Calculated properties

Compound, Space group, Functional, Result
chalcopyrite CdSnAs2, I-42d, revPBE, cell volume V (16 atoms) 492.4 Å³; volume per atom 30.78 Å³
tetragonal V3Fe4, I4/mmm, PET-OMat-S (machine-learned potential), cell volume V 169.5 Å³; number of atoms in the cell 14
vacancy-ordered double perovskite Cs2SnI6, -, r2SCAN meta-GGA, cell volume V 1660 Å³; number of formula units Z 4
Ruddlesden-Popper Ba2PbO4, I4/mmm, r2SCAN meta-GGA, cell volume V 248.6 Å³; number of formula units Z 2
monoclinic CaAl2GeO6, P21/c, r2SCAN meta-GGA, cell volume V (40 atoms) 438.8 Å³
Cd2BiCl, P-6m2, DFT (PBEsol), cell volume V 126.3 Å³; number of formula units Z 1
cubic La6LuScO2, Fm-3m, r2SCAN meta-GGA, cell volume V (40 atoms) 1090 Å³
hexagonal Ba3Sr2CaO6, P-62m, r2SCAN meta-GGA, cell volume V 218.1 Å³; number of atoms in the cell 12; volume per atom 18.17 Å³
triclinic CH8N4O4Te, P-1, SevenNet-0+D3(BJ) (machine-learned potential), cell volume V 342.3 Å³; number of atoms in the cell 36
monoclinic Mg4Fe3GaO4(BO3)4, Pm, r²SCAN+U, cell volume V (28 atoms) 268.2 Å³
Ba2PbOs3O12, Cm, r2SCAN meta-GGA, cell volume V 519.5 Å³; number of formula units Z 2
tetragonal RuIn3, P42/mnm, BEEF-vdW, cell volume V 377.6 Å³; number of formula units Z 4
orthorhombic BaCd2Pd, Cmcm, DFT (PBEsol), cell volume V 401.4 Å³; number of atoms in the cell 16
tetragonal TiSi2, I41/amd, r2SCAN meta-GGA, cell volume V (24 atoms) 339.6 Å³; volume per atom 14.15 Å³
orthorhombic CsK2AuO2, Pnnm, r2SCAN meta-GGA, cell volume V 294.7 Å³; number of formula units Z 2; volume per atom 24.56 Å³
tetragonal HfVPd2Si4, P4/mmm, r2SCAN meta-GGA, cell volume V (Z = 1) 114.4 Å³
AsInS2Te, Imm2, r2SCAN meta-GGA, cell volume V 606.2 Å³; number of formula units Z 4
orthorhombic BaSrAl4O4Se4, C222, MACE-MPA-0 (machine-learned potential), cell volume V 638.5 Å³; number of formula units Z 2
trigonal CF2O3S2, P3121, rev-vdW-DF2, cell volume V 328.6 Å³; number of atoms in the cell 24; volume per atom 13.69 Å³
calcite-type CdCO3, -, vdW-DF2, "cell volume V (hexagonal axes, Z = 6) 376.0 Å³"
Lu2S3, Pnma, r²SCAN+rVV10, cell volume V 400.8 Å³; number of formula units Z 4
Cs5AuI4, I4/m, r²SCAN+rVV10, cell volume V 1088 Å³; number of atoms in the cell 20
hexagonal Ti4C3S, P63/mmc, r2SCAN meta-GGA, cell volume V 180.6 Å³; number of atoms in the cell 16
monoclinic Pt4Pd5Au3, Cm, DFT (PBEsol), cell volume V (24 atoms) 366.2 Å³; volume per atom 15.26 Å³